Simulation summary

According to HSE06 with spin–orbit coupling, cadmium tetraphosphide (P21/c) has a Seebeck coefficient α (undoped, direction of maximum σ, T = 600 K) of 694 μV K⁻¹, a Seebeck coefficient α (undoped, direction of maximum σ, T = 900 K) of 517 μV K⁻¹, a 600 K undoped thermopower along the axis of second-highest σ of -487 μV K⁻¹, a 900 K undoped thermopower along the axis of second-highest σ of -318 μV K⁻¹, an intrinsic S at T = 600 K along the principal axis with the smallest σ of 285 μV K⁻¹ and an intrinsic S at T = 900 K along the principal axis with the smallest σ of 180 μV K⁻¹.

According to r2SCAN with spin–orbit coupling, TiVCu4In2 (P4/mmm) has a V orbital moment for magnetization along the a axis of -0.035 Bohr magnetons and a V orbital moment for magnetization along the c axis of -0.036 Bohr magnetons.

At the r2SCAN+rVV10 level, the 119Sn Mössbauer spectrum of Ag2AlSnSe4 (I-4) shows a δ(Sn) relative to CaSnO3 or SnO2 of 2.99 mm/s, a nuclear quadrupole splitting of Sn of 0.16 mm/s, a V_zz(Sn) of -1.98 ×10²¹ V/m² and a Sn quadrupolar asymmetry parameter η_Q of 0.00.

According to r2SCAN+rVV10, C4H8B8N2 (C2/c) has a splitting of the top two valence bands of 0.00 eV.

According to HSE06, MgInAlO4 (R3m) (under uniaxial strain of +2% in the [0001] direction, other dimensions fixed) has a calculated electronic band gap of 4.15 eV.

At the r2SCAN level, YbNiIn2 (Cmcm) shows an unscreened free-carrier plasma energy ħω_p of 3.89 eV, a smallest principal value of unscreened ħω_p of 3.62 eV, a lowest-energy plasmon of 12.44 eV, a solar absorptivity of the opaque material of 41 %, a daylight transmission at 10 nm thickness of 24 % and a width of the energy range where the principal components of Re ε differ in sign of 0.00 eV.

According to r2SCAN+rVV10, NaSbBr4 (C2/c) has an average Bader charge of Na of 0.88 e, an average Bader charge of Sb of 1.42 e and an average Bader charge of Br of -0.57 e.

According to HSE06, Ca2Co3Cu (R-3m) (same cell size and shape as Ca2Co3Au) has a lowest optical phonon frequency at Γ (imaginary shown as negative) of 92.15 cm^-1.